Formula & Space group & Case & Theory & Remark & Result \\
\hline
P42/mnm MgF2(100) on R-3m CuCrO2(1-102) & - & - & r2SCAN+rVV10 & - & ideal work of separation 0.86 J/m^2; minimum distance across the interface d$_{min}$ 1.99 Å; interface dipole Δ 0.56 eV \\
La$_{4}$O$_{9}$Y$_{2}$ & P1 & nitrogen-for-oxygen substitution (site 8 of 9), 1 of 18 replaced & DFT-HSE06 & - & lattice parameter a 3.877 Å; lattice constant b 6.038 Å; length of lattice vector c 10.11 Å; average of the 4 shortest interatomic distances from the doping site 2.418 Å; volume change per atom 0.491 % \\
Ge$_{2}$Hf$_{5}$Pd & Cmcm & - & DFT-r2SCAN & - & shear modulus 64 GPa; Young's modulus of elasticity 166 GPa \\
Fe$_{5}$NiPdPt & Amm2 & - & MACE-MPA-0 (machine-learned potential) & without LO-TO splitting & highest-frequency Γ mode without LO–TO splitting 213 cm-1 \\